Computed values

amorphous tantalum aluminum oxide (Ta₀.₈₄Al₀.₁₆O₂.₃₄) / r2SCAN+rVV10 (remark: a learned potential made the glass; this method failed its lab check; its conductivities tend to be low) / κAF at 600 K: 0.782 W/m-K
an amorphous solid of 12.1% Na2O, 13.5% K2O, 15.9% BaO, 4.3% Al2O3, 54.2% P2O5 by moles / r2SCAN+rVV10 (remark: a learned potential made the glass; this method failed its lab check; its conductivities tend to be low) / κAF at 100 K: 0.295 W/m-K / κAF at 150 K: 0.353 W/m-K / κAF at 200 K: 0.392 W/m-K / κAF at 250 K: 0.421 W/m-K / κAF at 400 K: 0.476 W/m-K / κAF at 500 K: 0.497 W/m-K
amorphous SiN₀.₃₁₆ (density 2.488 g/cm³) / r2SCAN+rVV10 (remark: a learned potential made the glass; this method failed its lab check; its conductivities tend to be low) / κAF at 100 K: 0.436 W/m-K / κAF at 150 K: 0.607 W/m-K / κAF at 200 K: 0.712 W/m-K / κAF at 250 K: 0.778 W/m-K / κAF at 400 K: 0.870 W/m-K / κAF at 500 K: 0.896 W/m-K
amorphous Te-Sb (14 at.% Sb, balance Te) / r2SCAN+rVV10 (remark: a learned potential made the glass; this method failed its lab check; its conductivities tend to be low) / κAF at 600 K: 0.150 W/m-K
amorphous silicon lithium oxide (Si₀.₉Li₀.₁O₁.₈₅) / r2SCAN+rVV10 (remark: a learned potential made the glass; this method failed its lab check; its conductivities tend to be low) / κAF at 100 K: 0.490 W/m-K / κAF at 150 K: 0.687 W/m-K / κAF at 200 K: 0.824 W/m-K / κAF at 250 K: 0.923 W/m-K / κAF at 400 K: 1.10 W/m-K / κAF at 500 K: 1.16 W/m-K
amorphous S-Se-As (24 at.% Se and 7 at.% As, balance S) / r2SCAN+rVV10 (remark: a learned potential made the glass; this method failed its lab check; its conductivities tend to be low) / κAF at 100 K: 0.128 W/m-K / κAF at 150 K: 0.134 W/m-K / κAF at 200 K: 0.137 W/m-K / κAF at 250 K: 0.139 W/m-K / κAF at 400 K: 0.140 W/m-K / κAF at 500 K: 0.141 W/m-K
amorphous Si₀.₉₃₅N₀.₀₆₅:H (23 at.% H, density 2.195 g/cm³) / r2SCAN+rVV10 (remark: a learned potential made the glass; this method failed its lab check; its conductivities tend to be low) / κAF at 600 K: 0.641 W/m-K
amorphous Si-S-Se-Ge (24 at.% S, 24 at.% Se and 23 at.% Ge, balance Si) / r2SCAN+rVV10 (remark: a learned potential made the glass; this method failed its lab check; its conductivities tend to be low) / κAF at 100 K: 0.176 W/m-K / κAF at 150 K: 0.195 W/m-K / κAF at 200 K: 0.205 W/m-K / κAF at 250 K: 0.210 W/m-K / κAF at 400 K: 0.217 W/m-K / κAF at 500 K: 0.219 W/m-K
amorphous AlSiON (26.9 at.% Al, 14.5 at.% Si, 36.9 at.% O and 21.7 at.% N) / r2SCAN+rVV10 (remark: a learned potential made the glass; this method failed its lab check; its conductivities tend to be low) / κAF at 100 K: 0.529 W/m-K / κAF at 150 K: 0.836 W/m-K / κAF at 200 K: 1.07 W/m-K / κAF at 250 K: 1.24 W/m-K / κAF at 400 K: 1.53 W/m-K / κAF at 500 K: 1.63 W/m-K
amorphous Te-Ge-Sb (29 at.% Ge and 7 at.% Sb, balance Te) / r2SCAN+rVV10 (remark: a learned potential made the glass; this method failed its lab check; its conductivities tend to be low) / κAF at 100 K: 0.131 W/m-K / κAF at 150 K: 0.136 W/m-K / κAF at 200 K: 0.138 W/m-K / κAF at 250 K: 0.139 W/m-K / κAF at 400 K: 0.140 W/m-K / κAF at 500 K: 0.140 W/m-K
amorphous silicon boron aluminum oxide (Si₀.₅B₀.₄₅Al₀.₀₅O₁.₇₅) / r2SCAN+rVV10 (remark: a learned potential made the glass; the cells have voids; this method failed its lab check; its conductivities tend to be low) / κAF at 100 K: 0.386 W/m-K / κAF at 150 K: 0.526 W/m-K / κAF at 200 K: 0.628 W/m-K / κAF at 250 K: 0.706 W/m-K / κAF at 400 K: 0.853 W/m-K / κAF at 500 K: 0.912 W/m-K
amorphous HfAlON (21.8 at.% Hf, 16.4 at.% Al, 48.8 at.% O and 13 at.% N) / r2SCAN+rVV10 (remark: a learned potential made the glass; this method failed its lab check; its conductivities tend to be low) / κAF at 100 K: 0.364 W/m-K / κAF at 150 K: 0.525 W/m-K / κAF at 200 K: 0.656 W/m-K / κAF at 250 K: 0.756 W/m-K / κAF at 400 K: 0.927 W/m-K / κAF at 500 K: 0.982 W/m-K